Computed values

| Compound | Symmetry | Functional | Remark | Result |
|---|---|---|---|---|
| C4H6N2S3 | P21/c | r2SCAN+D3(BJ) | doubtful: the cell isn't fully relaxed | unit-cell volume 1458 Å³; number of atoms in the cell 120 |
| CaPd$_3$ZnAl | No. 10 | r²SCAN | - | unit-cell volume 105.1 Å³; number of atoms in the cell 6 |
| TiMoRu$_2$ | No. 123 | MACE-MPA-0 (machine-learned potential) | - | unit-cell volume 58.10 Å³; number of formula units Z 1 |
| Sr$_2$SeBr$_2$ | No. 12 | rVV10 | - | unit-cell volume 341.7 Å³; number of atoms in the cell 10; volume per atom 34.17 Å³ |
| NiIrAlGe$_2$ | No. 99 | r²SCAN | - | unit-cell volume 73.40 Å³; number of formula units Z 1 |
| Pd$_3$Au | No. 65 | EAM (force field) | - | unit-cell volume 122.2 Å³; number of atoms in the cell 8 |
| YLuCuO2 | I4mm | optPBE-vdW | - | unit-cell volume 174.0 Å³; number of atoms in the cell 10 |
| Pb$_2$GaSbS$_5$ | No. 36 | r²SCAN | - | unit-cell volume (36 atoms) 875.2 Å³; volume per atom 24.31 Å³ |
| CsCdSbS$_3$ | No. 11 | r2SCAN+rVV10 | - | unit-cell volume (Z = 2) 374.0 Å³ |
| SnO$_2$ | No. 152 | SevenNet-0 (machine-learned potential) | - | unit-cell volume (Z = 3) 159.0 Å³; volume per atom 17.67 Å³ |
| L12 Pt$_3$Al | - | mBEEF | - | unit-cell volume (Z = 1) 56.44 Å³ |
| ZrNi$_2$ZnAl$_4$ | No. 139 | r²SCAN | - | unit-cell volume 230.7 Å³; number of atoms in the cell 16 |